Simulation summary

r2SCAN+D3(BJ) predicts that C$_4$H$_4$N$_8$O$_2$ (P2$_1$/c, #14) (+2.4% strain along the [001] axis, no transverse cell relaxation) has an E(ε) − E(0) of 0.565 meV per atom and a uniaxial stress (tension positive) of 0.723 GPa.
r2SCAN gives tetragonal Y2Rh5CuB2 (No. 127) a mean atoms-in-molecules (AIM) basin volume for Y of 12.8 Å³, a mean atoms-in-molecules (AIM) basin volume for Rh of 17.1 Å³, a mean atoms-in-molecules (AIM) basin volume for Cu of 13.0 Å³ and a mean atoms-in-molecules (AIM) basin volume for B of 7.9 Å³.
r2SCAN gives the Sr-Rh-Sn compound SrRh$_6$Sn$_6$ (Immm, #71) an ω$_p$ of 3.91 eV, an rms Fermi velocity ⟨v_F²⟩^(1/2) of 6.12 ×10⁵ m/s, a product of resistivity and mean free path of 22.0 ×10⁻¹⁶ Ω m², a minimum plasma energy ħω_p of 1.81 eV, a maximum plasma frequency of 6.24 eV and a ρ$_{0λ}$ along the best axis of 9.08 ×10⁻¹⁶ Ω m².
r2SCAN gives the Ba-Pd-Cu compound Ba$_2$Pd$_3$Cu (R-3m, #166) a C$_{11}$ of 106 GPa, a C$_{12}$ of 55.5 GPa, a C$_{13}$ of 53.2 GPa, a C$_{33}$ of 121 GPa, a C$_{44}$ of 17.9 GPa and a C$_{14}$ of 4.6 GPa.